Computed values

With r2SCAN+rVV10, we obtain for BaCaSe2 in P63/mmc a calculated bandgap energy of 2.09 eV.